Computed values

Ba4InTaO8 (Cmmm) by DFT-r2SCAN -> 50 K vibrational entropy 39 J/(mol K), 100 K vibrational entropy 126 J/(mol K), 200 K vibrational entropy 276 J/(mol K), 298 K vibrational entropy 388 J/(mol K), 600 K vibrational entropy 610 J/(mol K), 1000 K vibrational entropy 784 J/(mol K)
hexagonal HfIn3Ti3 (P63/m) by DFT-r2SCAN -> E_hull 90 meV per atom, E_coh 4.10 eV atom⁻¹, electronic DOS g(E_F) 0.40 per eV per atom, unrenormalized Sommerfeld coefficient γ_0 6.58 mJ/(mol K²), volumetric mass density 7.98 g/cc, heat of formation with spin-orbit effects included -0.162 eV atom⁻¹
orthorhombic N2ScTi2 (Immm), (010) surface plane, 6.2 Å film by PBEsol+DMFT -> Sommerfeld parameter γ 9.075 mJ/(mol K²)
Sc2RuNi (P4/mmm) by PET-OMAD-S (machine-learned potential) -> entropy at 298.15 K 123.36 J/(mol K)